First-principles data

Formula, Space group, Theory, Mean surface energy of the equilibrium shape [J/m²], Share of the equilibrium shape on its main form of face [%], Flatness of the equilibrium shape, Elongation of the equilibrium shape, Sphericity of the equilibrium shape, Formation energy of a 5 nm particle [eV per atom]
Li3Ti8B18, P-6m2, r2SCAN+rVV10, 1.09, 77, 7.88, 1, 0.51, -0.816